DFT results

HgTeO4 (C2/c, No. 15); hybrid DFT (HSE06); total magnetic moment per formula unit: 0.00 μB